Simulation summary

Pt (P6_3/mmc, no. 194)
functional: r²SCAN
mean atoms-in-molecules (AIM) basin volume for Pt: 15.3 Å³

U2CuSb4 (P-4m2)
functional: r²SCAN
mean atoms-in-molecules (AIM) basin volume for U: 22.7 Å³
mean atoms-in-molecules (AIM) basin volume for Cu: 15.0 Å³
mean atoms-in-molecules (AIM) basin volume for Sb: 29.8 Å³

Zr5Co2 (C2/c, no. 15)
functional: r²SCAN
mean atoms-in-molecules (AIM) basin volume for Zr: 18.5 Å³
mean atoms-in-molecules (AIM) basin volume for Co: 22.8 Å³

Sc5Rh2Ga5 (Immm, no. 71)
functional: r²SCAN
mean atoms-in-molecules (AIM) basin volume for Sc: 12.2 Å³
mean atoms-in-molecules (AIM) basin volume for Rh: 23.6 Å³
mean atoms-in-molecules (AIM) basin volume for Ga: 21.5 Å³

Lu2RhIr (Fm-3m, no. 225)
functional: r²SCAN
mean atoms-in-molecules (AIM) basin volume for Lu: 13.3 Å³
mean atoms-in-molecules (AIM) basin volume for Rh: 21.8 Å³
mean atoms-in-molecules (AIM) basin volume for Ir: 25.7 Å³

KCu3Se2 (C2/m, no. 12)
functional: r²SCAN
mean atoms-in-molecules (AIM) basin volume for K: 21.1 Å³
mean atoms-in-molecules (AIM) basin volume for Cu: 13.2 Å³
mean atoms-in-molecules (AIM) basin volume for Se: 28.5 Å³

Ca2Mg3Zn3Ge3 (P-62m, no. 189)
functional: r²SCAN
mean atoms-in-molecules (AIM) basin volume for Ca: 15.1 Å³
mean atoms-in-molecules (AIM) basin volume for Mg: 7.0 Å³
mean atoms-in-molecules (AIM) basin volume for Zn: 22.5 Å³
mean atoms-in-molecules (AIM) basin volume for Ge: 35.5 Å³

Ca3Cu2Au4 (C2/m, no. 12)
functional: r²SCAN
mean atoms-in-molecules (AIM) basin volume for Ca: 13.8 Å³
mean atoms-in-molecules (AIM) basin volume for Cu: 17.0 Å³
mean atoms-in-molecules (AIM) basin volume for Au: 28.9 Å³

melilite-type Sr2ZnGe2O7
functional: r²SCAN
mean atoms-in-molecules (AIM) basin volume for Sr: 17.4 Å³
mean atoms-in-molecules (AIM) basin volume for Zn: 10.6 Å³
mean atoms-in-molecules (AIM) basin volume for Ge: 8.4 Å³
mean atoms-in-molecules (AIM) basin volume for O: 16.4 Å³

Ba2LaBiO6 (I4/m, no. 87)
functional: r²SCAN
mean atoms-in-molecules (AIM) basin volume for Ba: 24.6 Å³
mean atoms-in-molecules (AIM) basin volume for La: 17.6 Å³
mean atoms-in-molecules (AIM) basin volume for Bi: 12.3 Å³
mean atoms-in-molecules (AIM) basin volume for O: 15.2 Å³

Fr2BaZn3F12 (R-3m, no. 166)
functional: r²SCAN
mean atoms-in-molecules (AIM) basin volume for Fr: 38.8 Å³
mean atoms-in-molecules (AIM) basin volume for Ba: 23.5 Å³
mean atoms-in-molecules (AIM) basin volume for Zn: 7.6 Å³
mean atoms-in-molecules (AIM) basin volume for F: 14.8 Å³

MgAg4Au2 (P1, no. 1)
functional: r²SCAN
mean atoms-in-molecules (AIM) basin volume for Mg: 5.9 Å³
mean atoms-in-molecules (AIM) basin volume for Ag: 18.3 Å³
mean atoms-in-molecules (AIM) basin volume for Au: 21.2 Å³

Mn2RuZnN (P4/mmm)
functional: r²SCAN
mean atoms-in-molecules (AIM) basin volume for Mn: 11.1 Å³
mean atoms-in-molecules (AIM) basin volume for Ru: 16.6 Å³
mean atoms-in-molecules (AIM) basin volume for Zn: 14.1 Å³
mean atoms-in-molecules (AIM) basin volume for N: 8.4 Å³

Ba2PdTiO6 (Fm-3m, no. 225)
functional: r²SCAN
mean atoms-in-molecules (AIM) basin volume for Ba: 20.2 Å³
mean atoms-in-molecules (AIM) basin volume for Pd: 10.7 Å³
mean atoms-in-molecules (AIM) basin volume for Ti: 7.0 Å³
mean atoms-in-molecules (AIM) basin volume for O: 11.7 Å³

Y3Zr3CuTe2 (P-62m, no. 189)
functional: r²SCAN
mean atoms-in-molecules (AIM) basin volume for Y: 17.9 Å³
mean atoms-in-molecules (AIM) basin volume for Zr: 23.4 Å³
mean atoms-in-molecules (AIM) basin volume for Cu: 24.3 Å³
mean atoms-in-molecules (AIM) basin volume for Te: 36.0 Å³

YCu2Zn2 (I4/mmm)
functional: r²SCAN
mean atoms-in-molecules (AIM) basin volume for Y: 15.8 Å³
mean atoms-in-molecules (AIM) basin volume for Cu: 17.6 Å³
mean atoms-in-molecules (AIM) basin volume for Zn: 16.0 Å³

RbNa2Tl3I6 (C2/m, no. 12)
functional: r²SCAN+rVV10
mean atoms-in-molecules (AIM) basin volume for Rb: 28.5 Å³
mean atoms-in-molecules (AIM) basin volume for Na: 10.8 Å³
mean atoms-in-molecules (AIM) basin volume for Tl: 34.3 Å³
mean atoms-in-molecules (AIM) basin volume for I: 54.7 Å³

La2Ir3Sn5 (Cmc21)
functional: r²SCAN
mean atoms-in-molecules (AIM) basin volume for La: 21.1 Å³
mean atoms-in-molecules (AIM) basin volume for Ir: 25.1 Å³
mean atoms-in-molecules (AIM) basin volume for Sn: 21.1 Å³

MoMnFe2 (F-43m, no. 216)
functional: r²SCAN
mean atoms-in-molecules (AIM) basin volume for Mo: 14.9 Å³
mean atoms-in-molecules (AIM) basin volume for Mn: 11.5 Å³
mean atoms-in-molecules (AIM) basin volume for Fe: 11.9 Å³

Sc4RhAu3 (Pmmm, no. 47)
functional: r²SCAN
mean atoms-in-molecules (AIM) basin volume for Sc: 10.8 Å³
mean atoms-in-molecules (AIM) basin volume for Rh: 25.2 Å³
mean atoms-in-molecules (AIM) basin volume for Au: 27.1 Å³

C14H8Cl3N3O5Pb (P-1, no. 2)
functional: r²SCAN+rVV10
mean atoms-in-molecules (AIM) basin volume for Pb: 22.3 Å³
mean atoms-in-molecules (AIM) basin volume for C: 9.6 Å³
mean atoms-in-molecules (AIM) basin volume for O: 15.8 Å³
mean atoms-in-molecules (AIM) basin volume for N: 10.8 Å³
mean atoms-in-molecules (AIM) basin volume for H: 6.1 Å³
mean atoms-in-molecules (AIM) basin volume for Cl: 28.2 Å³

FrLi3Po2 (C2/m, no. 12)
functional: r²SCAN+rVV10
mean atoms-in-molecules (AIM) basin volume for Fr: 47.2 Å³
mean atoms-in-molecules (AIM) basin volume for Li: 4.3 Å³
mean atoms-in-molecules (AIM) basin volume for Po: 67.0 Å³

NaCaVCl6 (P-31c, no. 163)
functional: r²SCAN+U+rVV10
mean atoms-in-molecules (AIM) basin volume for Na: 9.4 Å³
mean atoms-in-molecules (AIM) basin volume for Ca: 13.1 Å³
mean atoms-in-molecules (AIM) basin volume for V: 9.3 Å³
mean atoms-in-molecules (AIM) basin volume for Cl: 31.4 Å³

LaIrZn2Al (Imm2)
functional: r²SCAN
mean atoms-in-molecules (AIM) basin volume for La: 21.6 Å³
mean atoms-in-molecules (AIM) basin volume for Ir: 28.8 Å³
mean atoms-in-molecules (AIM) basin volume for Zn: 17.6 Å³
mean atoms-in-molecules (AIM) basin volume for Al: 10.9 Å³